r2SCAN predicts that Fe8Ti3V [No. 160] has a plasma frequency of 3.25 eV, a rms Fermi velocity of 2.33 ×10⁵ m/s, a resistivity times mean free path of 13.3 ×10⁻¹⁶ Ω m², a lowest plasma frequency of 3.24 eV, a highest plasma frequency of 3.25 eV and a resistivity times mean free path along best axis of 13.3 ×10⁻¹⁶ Ω m².
r2SCAN predicts that Au9La2Zn3 [No. 21] has a plasma frequency of 4.17 eV, a rms Fermi velocity of 6.08 ×10⁵ m/s, a resistivity times mean free path of 18.6 ×10⁻¹⁶ Ω m², a lowest plasma frequency of 3.95 eV, a highest plasma frequency of 4.58 eV and a resistivity times mean free path along best axis of 15.2 ×10⁻¹⁶ Ω m².
r2SCAN predicts that Pd2RuY5 [No. 55] has a plasma frequency of 1.99 eV, a rms Fermi velocity of 2.52 ×10⁵ m/s, a resistivity times mean free path of 35.1 ×10⁻¹⁶ Ω m², a lowest plasma frequency of 1.56 eV, a highest plasma frequency of 2.47 eV and a resistivity times mean free path along best axis of 24.2 ×10⁻¹⁶ Ω m².
r2SCAN gives AgCu3Pd12 [No. 123] a plasma frequency of 5.79 eV, a rms Fermi velocity of 4.07 ×10⁵ m/s, a resistivity times mean free path of 7.44 ×10⁻¹⁶ Ω m², a lowest plasma frequency of 5.69 eV, a highest plasma frequency of 5.85 eV and a resistivity times mean free path along best axis of 7.33 ×10⁻¹⁶ Ω m².
r2SCAN gives Ag2Ga8Ir [No. 12] a plasma frequency of 4.85 eV, a rms Fermi velocity of 8.16 ×10⁵ m/s, a resistivity times mean free path of 18.0 ×10⁻¹⁶ Ω m², a lowest plasma frequency of 3.66 eV, a highest plasma frequency of 6.02 eV and a resistivity times mean free path along best axis of 12.4 ×10⁻¹⁶ Ω m².
r2SCAN gives AuCu5Zn7 [No. 44] a plasma frequency of 6.10 eV, a rms Fermi velocity of 9.01 ×10⁵ m/s, a resistivity times mean free path of 12.4 ×10⁻¹⁶ Ω m², a lowest plasma frequency of 5.73 eV, a highest plasma frequency of 6.28 eV and a resistivity times mean free path along best axis of 11.7 ×10⁻¹⁶ Ω m².
r2SCAN predicts that La2Pt4Sb3Sn [No. 115] has a plasma frequency of 3.96 eV, a rms Fermi velocity of 5.68 ×10⁵ m/s, a resistivity times mean free path of 19.6 ×10⁻¹⁶ Ω m², a lowest plasma frequency of 2.88 eV, a highest plasma frequency of 4.40 eV and a resistivity times mean free path along best axis of 16.5 ×10⁻¹⁶ Ω m².
r2SCAN gives GaMoTiV [No. 216] a plasma frequency of 2.84 eV, a rms Fermi velocity of 3.34 ×10⁵ m/s, a resistivity times mean free path of 21.4 ×10⁻¹⁶ Ω m² and a spin polarisation of current of 2 %.
r2SCAN predicts that Ga3Mg2V [No. 63] has a plasma frequency of 3.18 eV, a rms Fermi velocity of 4.21 ×10⁵ m/s, a resistivity times mean free path of 22.6 ×10⁻¹⁶ Ω m², a lowest plasma frequency of 2.02 eV, a highest plasma frequency of 4.39 eV and a resistivity times mean free path along best axis of 13.2 ×10⁻¹⁶ Ω m².
r2SCAN gives Ge4Ni3Rh [No. 6] a plasma frequency of 3.92 eV, a rms Fermi velocity of 5.47 ×10⁵ m/s, a resistivity times mean free path of 18.5 ×10⁻¹⁶ Ω m², a lowest plasma frequency of 2.83 eV, a highest plasma frequency of 4.55 eV and a resistivity times mean free path along best axis of 15.0 ×10⁻¹⁶ Ω m².
r2SCAN gives La4Pt3 [No. 167] a plasma frequency of 1.93 eV, a rms Fermi velocity of 2.25 ×10⁵ m/s, a resistivity times mean free path of 33.4 ×10⁻¹⁶ Ω m², a lowest plasma frequency of 1.88 eV, a highest plasma frequency of 2.03 eV and a resistivity times mean free path along best axis of 30.9 ×10⁻¹⁶ Ω m².
r2SCAN predicts that CaIn8Mg2 [No. 12] has a plasma frequency of 5.94 eV, a rms Fermi velocity of 9.05 ×10⁵ m/s, a resistivity times mean free path of 13.7 ×10⁻¹⁶ Ω m², a lowest plasma frequency of 5.64 eV, a highest plasma frequency of 6.25 eV and a resistivity times mean free path along best axis of 13.0 ×10⁻¹⁶ Ω m².
r2SCAN predicts that GaLa4Mg [No. 6] has a plasma frequency of 2.52 eV, a rms Fermi velocity of 2.89 ×10⁵ m/s, a resistivity times mean free path of 24.7 ×10⁻¹⁶ Ω m², a lowest plasma frequency of 2.04 eV, a highest plasma frequency of 2.98 eV and a resistivity times mean free path along best axis of 18.2 ×10⁻¹⁶ Ω m².
r2SCAN gives F8NaSrZn2 [No. 82] a plasma frequency of 0.45 eV, a rms Fermi velocity of 0.38 ×10⁵ m/s, a resistivity times mean free path of 99.7 ×10⁻¹⁶ Ω m², a lowest plasma frequency of 0.45 eV, a highest plasma frequency of 0.46 eV and a resistivity times mean free path along best axis of 91.8 ×10⁻¹⁶ Ω m².
r2SCAN predicts that SrCa2Ga2Al2 [R-3m] has a plasma frequency of 3.11 eV, a rms Fermi velocity of 4.53 ×10⁵ m/s, a resistivity times mean free path of 24.2 ×10⁻¹⁶ Ω m², a lowest plasma frequency of 2.46 eV, a highest plasma frequency of 3.38 eV and a resistivity times mean free path along best axis of 20.5 ×10⁻¹⁶ Ω m².
r2SCAN predicts that Al3Cu2FeTi3 [No. 189] has a plasma frequency of 2.78 eV, a rms Fermi velocity of 2.79 ×10⁵ m/s, a resistivity times mean free path of 19.4 ×10⁻¹⁶ Ω m², a lowest plasma frequency of 2.49 eV, a highest plasma frequency of 3.30 eV and a resistivity times mean free path along best axis of 15.7 ×10⁻¹⁶ Ω m².
r2SCAN predicts that FeMnNi6 [No. 123] has a plasma frequency of 5.93 eV, a rms Fermi velocity of 5.90 ×10⁵ m/s, a resistivity times mean free path of 10.3 ×10⁻¹⁶ Ω m², a lowest plasma frequency of 5.87 eV, a highest plasma frequency of 6.04 eV and a resistivity times mean free path along best axis of 10.2 ×10⁻¹⁶ Ω m².
r2SCAN gives Hf4InGe7 [I-4m2] a plasma frequency of 2.84 eV, a rms Fermi velocity of 5.26 ×10⁵ m/s, a resistivity times mean free path of 34.5 ×10⁻¹⁶ Ω m², a lowest plasma frequency of 1.88 eV, a highest plasma frequency of 3.22 eV and a resistivity times mean free path along best axis of 27.2 ×10⁻¹⁶ Ω m².
r2SCAN gives CHf2Zn2 [No. 166] a plasma frequency of 3.51 eV, a rms Fermi velocity of 5.23 ×10⁵ m/s, a resistivity times mean free path of 22.1 ×10⁻¹⁶ Ω m², a lowest plasma frequency of 2.35 eV, a highest plasma frequency of 3.96 eV and a resistivity times mean free path along best axis of 17.9 ×10⁻¹⁶ Ω m².
r2SCAN gives Pd5Pt4Ga4 [I4/m] a plasma frequency of 4.44 eV, a rms Fermi velocity of 5.56 ×10⁵ m/s, a resistivity times mean free path of 15.4 ×10⁻¹⁶ Ω m², a lowest plasma frequency of 4.38 eV, a highest plasma frequency of 4.55 eV and a resistivity times mean free path along best axis of 13.6 ×10⁻¹⁶ Ω m².
r2SCAN predicts that Ge4Ir6La [No. 187] has a plasma frequency of 2.54 eV, a rms Fermi velocity of 3.43 ×10⁵ m/s, a resistivity times mean free path of 30.7 ×10⁻¹⁶ Ω m², a lowest plasma frequency of 2.27 eV, a highest plasma frequency of 3.02 eV and a resistivity times mean free path along best axis of 24.8 ×10⁻¹⁶ Ω m².
r2SCAN predicts that Fe2Zn5 [No. 127] has a plasma frequency of 2.82 eV, a rms Fermi velocity of 3.24 ×10⁵ m/s, a resistivity times mean free path of 20.8 ×10⁻¹⁶ Ω m², a lowest plasma frequency of 2.36 eV, a highest plasma frequency of 3.58 eV and a resistivity times mean free path along best axis of 13.2 ×10⁻¹⁶ Ω m².
r2SCAN gives AsNi4Sb3Sr2 [No. 115] a plasma frequency of 3.71 eV, a rms Fermi velocity of 4.17 ×10⁵ m/s, a resistivity times mean free path of 16.8 ×10⁻¹⁶ Ω m², a lowest plasma frequency of 2.36 eV, a highest plasma frequency of 4.23 eV and a resistivity times mean free path along best axis of 13.2 ×10⁻¹⁶ Ω m².
r2SCAN predicts that Co8GaZr3 [No. 160] has a plasma frequency of 2.47 eV, a rms Fermi velocity of 1.76 ×10⁵ m/s, a resistivity times mean free path of 17.7 ×10⁻¹⁶ Ω m², a lowest plasma frequency of 2.43 eV, a highest plasma frequency of 2.55 eV and a resistivity times mean free path along best axis of 17.6 ×10⁻¹⁶ Ω m².